Calculated properties

r²SCAN predicts that CoMgB (No. 62) has a cell volume V of 135.4 Å³, a number of atoms in the cell of 12 and a volume per atom of 11.28 Å³.
r²SCAN predicts that W3Ta2Ti (No. 35) has a cell volume V (Z = 2) of 200.1 Å³.
PBE+U gives CrLiGe2O6 (No. 15) a cell volume V (Z = 4) of 465.6 Å³.
GGA-PBEsol predicts that W5Ge3 (No. 193) has a cell volume V of 241.6 Å³, a number of atoms in the cell of 16 and a volume per atom of 15.10 Å³.
SCAN predicts that α-Hf has a cell volume V (2 atoms) of 43.37 Å³.
r²SCAN gives CrSi (No. 129) a cell volume V (Z = 2) of 46.26 Å³ and a volume per atom of 11.56 Å³.
GFN1-xTB (tight binding) predicts that Ag7Sn (Fm-3m) has a cell volume V (32 atoms) of 583.5 Å³ and a volume per atom of 18.23 Å³.
SevenNet-0 (machine-learned potential) gives BaHOI (No. 186) a cell volume V (8 atoms) of 219.0 Å³.